Simulation summary

At the r²SCAN level, LiMgIn in No. 62 shows a density ρ of 3.93 g/cm³, an energy above the convex hull of competing phases of 11 meV per atom, a cohesion energy of 2.15 eV atom⁻¹ and a N(EF) of 0.20 per eV per atom. According to r²SCAN, ThSbAs in No. 62 has a density ρ of 8.77 g/cm³, an energy above the convex hull of competing phases of 103 meV per atom, a cohesion energy of 4.82 eV atom⁻¹ and a N(EF) of 0.10 per eV per atom.